Calculated properties

Compound; Symmetry; Functional; Result
monoclinic V2Ni6Ir; C2/m; r2SCAN meta-GGA; "unscreened Drude plasma energy 2.98 eV; minimum unscreened plasma energy over polarizations 2.74 eV; Q_LSP (−ε′/ε″) at 633 nm 0.13; solar absorptivity of the opaque material 32 %; luminous transmittance T_lum for a 10 nm thin film 9 %; hyperbolic bandwidth 0.00 eV"
Ti5Pd5Cu2; C2/m; r2SCAN meta-GGA; "unscreened Drude plasma energy 2.68 eV; minimum unscreened plasma energy over polarizations 1.54 eV; lowest plasmon energy 11.70 eV; solar absorptivity of the opaque material 43 %; luminous transmittance T_lum for a 10 nm thin film 22 %; hyperbolic bandwidth 0.00 eV"
orthorhombic Sr3Ag9In2; Immm; r2SCAN meta-GGA; "unscreened Drude plasma energy 4.22 eV; minimum unscreened plasma energy over polarizations 3.66 eV; lowest plasmon energy 8.03 eV; Q_LSP (−ε′/ε″) at 633 nm 1.2; solar absorptivity of the opaque material 24 %; luminous transmittance T_lum for a 10 nm thin film 36 %"
Ag6Zn5Al; Cmmm; r2SCAN meta-GGA; "unscreened Drude plasma energy 8.59 eV; minimum unscreened plasma energy over polarizations 8.37 eV; lowest plasmon energy 10.99 eV; Q_LSP (−ε′/ε″) at 633 nm 0.54; solar absorptivity of the opaque material 21 %; luminous transmittance T_lum for a 10 nm thin film 29 %"